According to r²SCAN+rVV10, P6/mmm MgB<sub>2</sub> (0001) on P6<sub>3</sub>/mmc WB<sub>2</sub> (0001) has an interfacial work of separation of 8.44 J/m², a shortest nearest-neighbor distance across the interface of 2.38 Å and a ΔΦ (MgB<sub>2</sub> relative to WB<sub>2</sub>) of 1.13 eV.